Calculated properties

r2SCAN with HSE06 band edges predicts that Eu on Sr's site in Sr2V2O7 [C2/m] has an unpaired electron count at charge +1 of 6 and an unpaired electron count at charge 0 of 7.
r2SCAN with HSE06 band edges gives N incorporated on the O sublattice in huntite-type holmium aluminum borate (Wyckoff position 9e at (0.59, 0, 0.5)) (remark: further charges may be stable) an unpaired electron count at charge 0 of 1 and an unpaired electron count at charge -1 of 0.00.
r2SCAN with HSE06 band edges gives a N vacancy defect in Ca4GeN4 [No. 14] (Wyckoff position 4e at (0.09, 0.75, 0.51)) (remark: further charges may be stable) an unpaired electron count at charge +3 of 0.00, an unpaired electron count at charge +2 of 1 and an unpaired electron count at charge +1 of 0.00.
r2SCAN with HSE06 band edges gives Sn incorporated on the In sublattice in In3Ru [No. 136] (8j, frac. coords. 0.34 0.34 0.26) an unpaired electron count at charge +1 of 0.00 and an unpaired electron count at charge 0 of 1.
r2SCAN+rVV10 with HSE06 band edges gives In on Ga's site in InGaS3 [Cmc21] an unpaired electron count at charge +1 of 1 and an unpaired electron count at charge 0 of 0.00.
r2SCAN with HSE06 band edges predicts that a Sb-on-S antisite defect in RhSbS3 [No. 62] (4c (0.5, 0.25, 0.6)) has an unpaired electron count at charge 0 of 1 and an unpaired electron count at charge -1 of 0.00.
r2SCAN with HSE06 band edges predicts that F on Se's site in Y3CuGeSe7 [P63] (site 6c at 0.11 0.26 0.45) has an unpaired electron count at charge +1 of 0.00 and an unpaired electron count at charge 0 of 1.
r2SCAN with HSE06 band edges predicts that interstitial Cu in ZrO2 [P42/nmc] (remark: further charges may be stable) has an unpaired electron count at charge +3 of 0.00, an unpaired electron count at charge +2 of 1, an unpaired electron count at charge +1 of 0.00 and an unpaired electron count at charge -1 of 0.00.
r2SCAN with HSE06 band edges gives La on Sr's site in Sr2O(CN2) [R-3m] (remark: further charges may be stable) an unpaired electron count at charge +1 of 0.00 and an unpaired electron count at charge 0 of 1.
r2SCAN with HSE06 band edges gives a Nb vacancy defect in ilmenite-type lithium niobate [No. 148] an unpaired electron count at charge +3 of 2, an unpaired electron count at charge +2 of 1, an unpaired electron count at charge +1 of 0.00, an unpaired electron count at charge 0 of 1 and an unpaired electron count at charge -2 of 1.
r2SCAN+rVV10 with HSE06 band edges predicts that a Te vacancy defect in ZnCd4Te5 [No. 160] (crystallographic site 3a located at 0, 0, 0.15) (remark: further charges may be stable) has an unpaired electron count at charge +2 of 0.00, an unpaired electron count at charge 0 of 0.00 and an unpaired electron count at charge -1 of 1.
r2SCAN+rVV10 with HSE06 band edges predicts that Ni on Mo's site in Mo2SeS3 [P3m1] (site 1b at 1/3 2/3 0.49) has an unpaired electron count at charge +1 of 1, an unpaired electron count at charge 0 of 2 and an unpaired electron count at charge -1 of 1.
r2SCAN with HSE06 band edges gives Mo on La's site in La3Mo4O16F [P-1] (site 2i at 0.28 0.66 0.11) an unpaired electron count at charge +3 of 0.00, an unpaired electron count at charge +2 of 1, an unpaired electron count at charge +1 of 2, an unpaired electron count at charge 0 of 3, an unpaired electron count at charge -1 of 2 and an unpaired electron count at charge -3 of 2.
r2SCAN with HSE06 band edges predicts that Fe incorporated on the Zn sublattice in ZnCa2O3 [No. 36] (remark: further charges may be stable) has an unpaired electron count at charge +2 of 4, an unpaired electron count at charge +1 of 5 and an unpaired electron count at charge 0 of 4.
r2SCAN with HSE06 band edges predicts that N incorporated on the S sublattice in AlCu2BS4 [No. 82] has an unpaired electron count at charge 0 of 1 and an unpaired electron count at charge -1 of 0.00.
r2SCAN with HSE06 band edges gives N incorporated on the O sublattice in clinopyroxene ZnCaGe2O6 [No. 15] (at (0.14, 0.03, 0.02), Wyckoff 8f) an unpaired electron count at charge +3 of 0.00, an unpaired electron count at charge +2 of 1, an unpaired electron count at charge +1 of 0.00, an unpaired electron count at charge 0 of 1 and an unpaired electron count at charge -1 of 0.00.
r2SCAN with HSE06 band edges gives Li incorporated on the Be sublattice in BeZnSe2 [No. 122] (remark: further charges may be stable) an unpaired electron count at charge 0 of 1 and an unpaired electron count at charge -1 of 0.00.
r2SCAN+rVV10 with HSE06 band edges gives a Mg vacancy defect in Cd2MgSe2S [No. 36] an unpaired electron count at charge +2 of 0.00, an unpaired electron count at charge 0 of 0.00, an unpaired electron count at charge -1 of 1 and an unpaired electron count at charge -2 of 0.00.
r2SCAN+rVV10 with HSE06 band edges predicts that Si incorporated on the N sublattice in C17H16N2 [No. 2] (lattice site 2i, frac. coords [0.17, 0.87, 0.19]) has an unpaired electron count at charge +1 of 0.00, an unpaired electron count at charge 0 of 1 and an unpaired electron count at charge -1 of 0.00.
r2SCAN with HSE06 band edges predicts that Cr on Zr's site in Ba2PtZrO6 [Fm-3m] (remark: further charges may be stable) has an unpaired electron count at charge +2 of 0.00, an unpaired electron count at charge +1 of 1, an unpaired electron count at charge 0 of 2 and an unpaired electron count at charge -1 of 3.
r2SCAN with HSE06 band edges predicts that an O vacancy defect in HfTiO4 (hafnium titanate) [No. 119] (Wyckoff position 4e at (0, 0, 0.21)) (remark: further charges may be stable; By its imaginary polar vibration the perfect crystal would distort at 0 K, and these numbers are for the undistorted form) has an unpaired electron count at charge +2 of 0.00 and an unpaired electron count at charge +1 of 1.
r2SCAN with HSE06 band edges predicts that a Cs vacancy defect in Cs2I4O11 [No. 14] (Wyckoff position 4e at (0.12, 0.25, 0.06)) has an unpaired electron count at charge +3 of 2 and an unpaired electron count at charge -1 of 0.00.
r2SCAN with HSE06 band edges predicts that Pb incorporated on the Bi sublattice in Bi2CaO4 [No. 12] has an unpaired electron count at charge +1 of 0.00, an unpaired electron count at charge 0 of 1 and an unpaired electron count at charge -1 of 0.00.
r2SCAN with HSE06 band edges gives C incorporated on the P sublattice in BaP10 [No. 36] (crystallographic site 4a located at 0, 0.45, 0.94) an unpaired electron count at charge +1 of 0.00, an unpaired electron count at charge 0 of 1 and an unpaired electron count at charge -1 of 0.00.
r2SCAN+rVV10 with HSE06 band edges gives a N vacancy defect in h-boron nitride (remark: The perfect crystal gains by a distortion that a defect or a carrier set off in another calculation, so it is probably unstable at 0 K, and these numbers are for the undistorted form) an unpaired electron count at charge +1 of 0.00, an unpaired electron count at charge 0 of 1 and an unpaired electron count at charge -1 of 0.00.
r2SCAN with HSE06 band edges gives P incorporated on the S sublattice in NaBS2 (sodium metathioborate) [No. 167] (Wyckoff position 18e at (0.88, 0, 0.25)) an unpaired electron count at charge +1 of 0.00, an unpaired electron count at charge 0 of 1 and an unpaired electron count at charge -1 of 0.00.
r2SCAN with HSE06 band edges predicts that O incorporated on the F sublattice in KAsF6 (potassium hexafluoroarsenate) [No. 166] has an unpaired electron count at charge +2 of 1, an unpaired electron count at charge 0 of 1 and an unpaired electron count at charge -1 of 0.00.
r2SCAN with HSE06 band edges gives an Al-on-Ca antisite defect in grossite calcium dialuminate (remark: further charges may be stable) an unpaired electron count at charge +1 of 0.00 and an unpaired electron count at charge 0 of 1.
r2SCAN with HSE06 band edges gives Si vacancy in high-temperature clinoenstatite (MgSiO3) [C2/c] (remark: further charges may be stable) an unpaired electron count at charge +2 of 0.00, an unpaired electron count at charge +1 of 1, an unpaired electron count at charge 0 of 0.00, an unpaired electron count at charge -3 of 1 and an unpaired electron count at charge -4 of 0.00.
r2SCAN with HSE06 band edges predicts that Cr incorporated on the Mg sublattice in MgSr2H6 [No. 164] has an unpaired electron count at charge +4 of 0.00, an unpaired electron count at charge +1 of 3 and an unpaired electron count at charge -1 of 5.
r2SCAN+rVV10 with HSE06 band edges predicts that interstitial vanadium in α-vanadium pentoxide (remark: further charges may be stable) has an unpaired electron count at charge +5 of 0.00, an unpaired electron count at charge +4 of 1, an unpaired electron count at charge +3 of 2 and an unpaired electron count at charge +2 of 3.
r2SCAN with HSE06 band edges gives W incorporated on the Ta sublattice in trirutile magnesium tantalate an unpaired electron count at charge +1 of 0.00, an unpaired electron count at charge 0 of 1, an unpaired electron count at charge -1 of 0.00 and an unpaired electron count at charge -2 of 1.